Simulation summary

| Formula | Symmetry | Functional | Remark | Result |
|---|---|---|---|---|
| barium silicide | P6/mmm | PBEsol | - | unit cell volume 73.03 Å³; number of atoms in the cell 3 |
| YMgPt$_2$Sb$_2$ | P-4m2 | PBEsol | - | unit cell volume (6 atoms) 132.4 Å³; volume per atom 22.07 Å³ |
| lead(IV) fluoride | I-43m | PET-OMAD-S+D3(BJ) (machine-learned potential) | - | unit cell volume 138.4 Å³; number of atoms in the cell 10; volume per atom 13.84 Å³ |
| Ba$_8$Ir$_2$Au | C2/m | r2SCAN | - | unit cell volume (22 atoms) 1061 Å³ |
| gallium(III) arsenide | P6$_3$/mmc | PET-OMat-S (machine-learned potential) | - | unit cell volume (Z = 2) 78.73 Å³ |
| Sc2TiSnO7 | Cm | rigid-ion Morse (force field) | doubtful: it relaxed to a cell whose proportions differ from the given one's by over 8% | unit cell volume 312.7 Å³; number of formula units Z 2; volume per atom 14.21 Å³ |
| AgVF$_6$ | R-3 | r2SCAN | - | unit cell volume (hexagonal axes, 24 atoms) 333.4 Å³ |
| chalcopyrite ZnSnAs2 | I-42d | PBEsol | - | unit cell volume 401.3 Å³; number of formula units Z 4 |
| Zn$_3$Ga$_4$N$_6$ | Pnnm | r2SCAN | - | unit cell volume (Z = 2) 340.1 Å³ |
| Mo$_2$CoB$_2$ | Immm | r2SCAN | - | unit cell volume (Z = 2) 101.3 Å³ |
| MoCo$_2$Al | Fm-3m | r2SCAN | - | unit cell volume (Z = 4) 201.3 Å³ |
| BaPtAuIn | R3m | r2SCAN-L | - | unit cell volume (hexagonal axes) 324.0 Å³; number of atoms in the cell 12; volume per atom 27.00 Å³ |